Computed values

formula  symmetry  theory  remark  result
YRuP  P-62m, #189  r²SCAN+SOC  -  conventional cell volume (Z = 3) 152.8 Å³; volume per atom 16.98 Å³
ZnMnO2  P4_12_12, #92  r²SCAN+U  -  unit cell volume 209.9 Å³; number of atoms in the cell 16; volume per atom 13.12 Å³
NaLiBa2F6  P-3m1  r2SCAN  -  volume of the conventional unit cell (10 atoms) 136.7 Å³
BaSrGa2Sn2  P4mm  HSE06  -  unit cell volume 187.6 Å³; number of formula units Z 1; volume per atom 31.27 Å³
calcium hexafluorotitanate  Imma, #74  r2SCAN  -  unit cell volume 707.5 Å³; number of atoms in the cell 32
SnGe4Si7  P3m1  optB86b-vdW  -  unit cell volume (12 atoms) 269.6 Å³
SrLaGa8  C2/m  PBEsol  -  unit cell volume 410.1 Å³; number of formula units Z 2
PdSn  P6/mmm  r2SCAN  -  unit cell volume 123.6 Å³; number of formula units Z 3
Cu2ZnSnSeS3  Cm  HSE06  -  unit-cell volume 335.0 Å³; number of atoms in the cell 16
Y2Cu2O2(OH)SeS  R-3m, #166  r²SCAN+D4  -  volume of the conventional unit cell (hexagonal axes, Z = 6) 880.2 Å³; volume per atom 14.67 Å³
LaCo2AlO5  P1, #1  r²SCAN+U  -  cell volume V 802.8 Å³; number of formula units Z 8
K8HI4Br3  R-3m, #166  r²SCAN+rVV10  -  volume of the conventional unit cell (hexagonal axes, 48 atoms) 1811 Å³
Fe7Ni  Im-3m  r2SCAN  -  conventional cell volume 184.8 Å³; number of formula units Z 2; volume per atom 11.55 Å³
Ba2CuTe3  P-6, #174  SevenNet-0 (machine-learned potential)  -  unit-cell volume (6 atoms) 287.7 Å³
Mo4Ag  I4/m, #87  PET-OMat-S (machine-learned potential)  -  unit cell volume 161.8 Å³; number of formula units Z 2; volume per atom 16.18 Å³
MgCd2Nd  Fm-3m  HSE12  -  volume of the unit cell 417.9 Å³; number of formula units Z 4
Al5InSb6  P31m, #157  r2SCAN  -  unit-cell volume (Z = 1) 364.7 Å³
La2(SeO4)3  R-3c  r2SCAN  -  conventional cell volume (hexagonal axes, Z = 6) 2247 Å³; volume per atom 22.03 Å³
HfZrO4  P-4m2  CHGNet 0.3.0 (machine-learned potential)  -  volume of the unit cell 69.08 Å³; number of atoms in the cell 6; volume per atom 11.51 Å³
Ca3Cu2Ge2P4  P-3m1, #164  r²SCAN+rVV10  -  unit cell volume 223.4 Å³; number of atoms in the cell 11
TaNb2Pd6Al3  Cmmm  PET-OMAD-S (machine-learned potential)  -  cell volume V (Z = 2) 356.6 Å³
silver hexafluorophosphate  R-3m, #166  r²SCAN+rVV10  -  cell volume V (hexagonal axes, 24 atoms) 274.3 Å³
Sn3Ta7O20  Cc  r2SCAN  -  volume of the unit cell (Z = 4) 1550 Å³
TiPt  Pnma, #62  EAM (force field)  doubtful: it relaxed to a cell whose proportions differ from the given one's by over 8%  unit-cell volume 129.3 Å³; number of atoms in the cell 8